Computed values

Formula  Symmetry  Theory  Result
CdSnO2  P4mm  DFT-LDA  unit cell volume (Z = 1) 63.20 Å³
NaHfRuH6  #216  r2SCAN meta-GGA  unit cell volume (Z = 4) 298.8 Å³
BaRa3F8  #221  DFT (PBEsol)  unit cell volume (Z = 1) 248.0 Å³
Nb3Se4  P63/m  r2SCAN meta-GGA  unit cell volume (Z = 2) 308.3 Å³
CdCo2F6  #162  r2SCAN+U  unit cell volume (9 atoms) 115.0 Å³
TmLuO3  #148  HSE06+D3  unit cell volume (hexagonal axes) 401.7 Å³; number of formula units Z 6
RuIn2  #225  r2SCAN meta-GGA  unit cell volume (Z = 4) 253.1 Å³
Rb2RuHgF6  #225  DFT (PBEsol)  unit cell volume 836.5 Å³; number of formula units Z 4; volume per atom 20.91 Å³